Crystal  Space group  System  Functional  Remark  Zero-phonon line for hole capture in charge state -1 [eV]  E_rel (h⁺ capture at q = -1) [eV]  ⟨ħω⟩ (h⁺ capture, initial q = -1) [meV]  Huang–Rhys factor (lower bound) for hole capture in the -1 charge state  Classical barrier ΔE_b for non-radiative hole capture in the -1 charge state [eV]  PL band maximum ħω_max for radiative capture of a VBM hole in charge state -1 [eV]
SiB3  Imma  Al on Si's site, site 8h at 0 0.15 0.0  r2SCAN with HSE06 band edges  further charges may be stable  1.22  0.19  90  2.1  1.38  1.03